Within PBE, A15 AuV3 is found to have a largest atomic magnetic moment of 0.25 Bohr magnetons, a magnetic polarization J of 0.20 T, a magnitude of the spin polarisation of the Fermi-level density of states of 6 % and an energy of the lowest non-ferromagnetic order relative to the ferromagnetic state of 3 meV per magnetic atom. Within derived from a calculation of effective masses (r2SCAN on HSE06's structure, without spin-orbit coupling), cubic cesium thallium fluoride Cs3TlF4 [Pm-3m] is found to have a heavier-to-lighter carrier mean effective mass ratio (r2SCAN) of 1.17. monoclinic chromium protactinium tungsten oxide Cr2PaWO8 [P2] was studied in r2SCAN, where its largest atomic magnetic moment equals 2.39 Bohr magnetons, its magnetic polarization J equals 0.00 T and its energy of the lowest non-ferromagnetic order relative to the ferromagnetic state equals -10 meV per magnetic atom. Within LDA, the (110) facet of tetragonal intermetallic RhAl3 [P4/mmm] (4.0 Å thick film) (remark: doubtful: it includes the strain energy of another functional's geometry) is found to have a surface energy σ of 1.67 J/m².